## Ta3Ni2Si (Fd-3m), (110) surface, ending in half a plane of Ni over 2 Ta
r²SCAN results
work function Φ: 4.00 eV

## SnIBr (P3m1)
r²SCAN+rVV10 results
Sn 5s electron count per atom (filled states): 2.0
mean energy of the filled tin 5s states measured from the valence band edge: -5.18 eV
Sn 5p electron count per atom (filled states): 1.6
I 5p electron count per atom (filled states): 5.2
mean energy of the filled iodine 5p states measured from the valence band edge: -1.95 eV
Br 4p electron count per atom (filled states): 5.3

## tetragonal Ba₃TiS₅ (100) (I4/mcm, #140), top layer Ba, then 2 S, from the bulk band edges
HSE results
surface electron affinity χ: 2.54 eV

## monoclinic C₁₈H₂₂Cl₄N₁₀O₃Re₂ (C2/m, #12)
r²SCAN+rVV10 results
convex hull distance ΔE_hull: 286 meV atom⁻¹
cohesive energy: 4.73 eV atom⁻¹
ρ_calc: 2.32 g/cm³
ΔHf (incl. SOC): -0.189 eV atom⁻¹

## WC-type ZrSe (P6̄m2, #187)
r²SCAN results
magnetic moment: 0.00 μB per atom

## tetragonal ZnAu₂SiTe₄ (I4̄2m, #121)
r²SCAN+rVV10 results
N(EF) including spin-orbit coupling: 0.002 per eV per atom

## rhombohedral NiCu₂In₄ (R3̄m, #166)
r²SCAN results
remark: without LO-TO splitting
top zone-centre optical mode: 237 cm⁻¹

## trigonal CaAlTeO₆ (P3̄1c, #163)
r²SCAN results
incompressibility: 112 GPa